First-principles data

CaCu2SiSe3Te in Cm by HSE06 => cell volume 394.6 Å³, number of formula units Z 2
tetragonal Ba₃Ir₄SrTa₄ in I4mm by PBEsol => volume of the unit cell 622.1 Å³, number of formula units Z 2
monoclinic AlAs₂GaS₂Zn₂ in Pm by r2SCAN => unit-cell volume (8 atoms) 169.6 Å³, volume per atom 21.20 Å³
tetragonal ScZn₄ in I4/mmm by LDA => unit cell volume 146.6 Å³, number of formula units Z 2
monoclinic Au₂ClCs₄H in P2/m by r2SCAN => unit cell volume (Z = 1) 346.5 Å³, volume per atom 43.31 Å³
tetragonal Cu₄Ir₅Zn in P4/n by PBE => unit cell volume (Z = 2) 271.4 Å³
SrCd in Pm-3m by PBEsol => volume of the conventional unit cell (2 atoms) 62.99 Å³
triclinic Al₄Cd₃Se₁₂Zn₄ in P1 by r2SCAN => unit cell volume 583.1 Å³, number of atoms in the cell 23
triclinic Ba₂Br₅ClInTl in P1 by PBEsol => cell volume (10 atoms) 400.2 Å³
monoclinic Co₄Ir₄Nb₃Rh in P2/m by PET-OMat-S (machine-learned potential) => unit cell volume (Z = 1) 166.6 Å³, volume per atom 13.88 Å³
orthorhombic STe₂Y₂ in Amm2 by PET-OMat-S (machine-learned potential) => unit cell volume 342.2 Å³, number of atoms in the cell 10
KSnO3 in P4mm by PBEsol => cell volume V 82.62 Å³, number of formula units Z 1, volume per atom 16.52 Å³